When L12 TiCo$_{3}$ is calculated with r2SCAN meta-GGA, the magnetic moment is 2.83 μB per formula unit.
When Ag$_{2}$Nb$_{3}$O$_{7}$F$_{3}$ (No. 4) is calculated with r2SCAN+rVV10, the magnetic moment is 0.00 μB per formula unit.